Calculated properties

compound  symmetry  functional  volume [Å³/atom]
Fe3(PO4)2Cl3  P-1  r²SCAN+U  21.5